Simulation summary

Compound & Symmetry & Method & Result \\
\hline
MgLiP & P4/nmm & DFT (LDA) & cell volume (6 atoms) 90.71 Å³ \\
Li$_8$Bi$_2$O$_7$ & #12 & DFT (r2SCAN) & cell volume 402.2 Å³; number of atoms in the cell 34; volume per atom 11.83 Å³ \\
RbTl$_2$SbF$_6$ & #1 & r2SCAN+rVV10 & cell volume (Z = 1) 197.3 Å³ \\
LaCu$_2$Ge$_2$ & #139 & DFT-PBE & cell volume 183.9 Å³; number of formula units Z 2; volume per atom 18.39 Å³ \\
SiGe$_7$ & #146 & DFT (r2SCAN) & cell volume (hexagonal axes) 496.8 Å³; number of formula units Z 3 \\
Pt$_3$Tl$_7$ & #229 & MACE-MPA-0 (machine-learned potential) & cell volume (40 atoms) 995.2 Å³ \\
Rh2PtCoAl4 & R-3m & PET-OMat-S (machine-learned potential) & cell volume (hexagonal axes, 24 atoms) 321.9 Å³; volume per atom 13.41 Å³ \\
C$_8$H$_8$BrNO$_2$ & #4 & r2SCAN+D3(BJ) & cell volume (40 atoms) 410.7 Å³ \\